Simulation summary

We ran DFT (r2SCAN) on Ba1 Ge4 Mg1 (P6/mmm, #191) and found that its solar absorptance of a flat surface is 34 %, its plasmonic quality factor −ε_1/ε_2 at 800 nm is 0.91, its R(800 nm) is 65 % and its daylight transmittance at a film thickness of 10 nm is 23 %. When Cs1 Li2 N12 Na1 (C2, #5) is calculated with DFT (r2SCAN), the E_f is -0.11 eV per atom. We ran r2SCAN+rVV10 on half-Heusler TiRhSb and found that its E_f is -0.94 eV per atom. When rock salt lithium fluoride ((111) in-plane biaxial strain of -0.5%) is calculated with revPBE (remark: doubtful), the m_h* (harmonic average over directions) is 2.365 m_e.